Q: What does r2SCAN+rVV10 give for BaCaSe<sub>2</sub> (R3m)?
A: The NN Ca–Se separation is 2.99 angstrom and the NN Ba–Se separation is 3.24 angstrom.